First-principles data

crystalline Ta3WN4 on amorphous HfO2 by r2SCAN with HSE06 band edges (remark: a learned potential made the glass; doubtful) -> p-type barrier height 3.461 eV
TiRhPtCu (#216) by r²SCAN -> average atomic basin volume of titanium from Bader analysis 8.8 Å³, average atomic basin volume of rhodium from Bader analysis 16.6 Å³, average atomic basin volume of platinum from Bader analysis 19.3 Å³, average atomic basin volume of copper from Bader analysis 10.8 Å³
Cs₂Ag₂ThS₄ (#12) by r2SCAN+rVV10 -> E_hull 0.0 meV atom⁻¹, crystal binding energy relative to isolated atoms 4.35 eV atom⁻¹, density ρ 5.62 g/cm3, formation energy per atom including spin-orbit coupling -1.401 eV atom⁻¹
Sc2TiCu (P4/mmm) by r2SCAN+SOC -> orbital contribution to the Cu magnetic moment with spins oriented along the c axis 0.000 Bohr magnetons, orbital contribution to the Cu magnetic moment with spins oriented along the a axis 0.005 Bohr magnetons
TlMnPuCl₆ (#163) by r2SCAN+U -> volume per atom 31.6 Å³ per atom
Cs₃RbN₆I₂ (#75) by DD-RSH-CAM -> calculated electronic band gap 6.90 eV
Cs3Cr2H9 (P63/mmc) by r²SCAN -> net magnetic moment μ 0.00 μB per atom
K2HgBr4 (Pbam) by HSE06 -> calculated electronic band gap 2.91 eV
CaBiO(CO₃)F (#54) by r²SCAN (remark: has imaginary modes; without LO-TO splitting) -> maximum zone-center phonon frequency (no LO-TO splitting) 1508 1/cm
Sm2HfS5 (Pnma) by r²SCAN -> hole mass parallel to the c-axis 0.47 m₀, hole eff. mass (b direction) 0.72 m₀, mh* along a 1.1 m₀
Li₄WO₅ (#2), Li vacancy, site 1f at 0.5 0 0.5 by r2SCAN with HSE06 band edges -> zero-phonon energy for electron capture at a centre of charge 0 3.74 eV, lattice relaxation energy for electron capture by the 0 charge state 1.62 eV, average phonon energy for electron capture in charge state 0 57 meV, lower-bound estimate of the Huang–Rhys parameter S for electron trapping in charge state 0 28.4, classical barrier for electron capture by multiphonon emission at a center of charge 0 0.69 eV, luminescence band maximum for radiative capture of an electron by the defect with charge 0 2.11 eV
Y(ClO₄)₃ (#176) by r²SCAN -> average atomic basin volume of yttrium from Bader analysis 12.0 Å³, average atomic basin volume of chlorine from Bader analysis 5.1 Å³, average atomic basin volume of oxygen from Bader analysis 14.7 Å³
Sc4Pt3 (R-3m) by r²SCAN -> N(EF) with SOC 0.47 per eV per atom, SOC-corrected cohesive energy 5.69 eV atom⁻¹
Pnma TaVO₅(100)/Fm3̄m LiCl(100) junction by r2SCAN+rVV10 -> ideal work of separation (W_sep) 0.17 J/m², minimum atom–atom distance between film and substrate 2.07 Å, interface dipole (ID) -0.48 eV
Ti₄Pd₄Au (#139) by r²SCAN -> d ln M/d ln V 3.03, inverse volume compressibility 164 GPa
La3AlO6 (Cmc21) by r²SCAN -> mean onsite force constant of the lanthanum atoms 203 N/m, mean onsite force constant of the aluminum atoms 418 N/m, mean onsite force constant of the oxygen atoms 162 N/m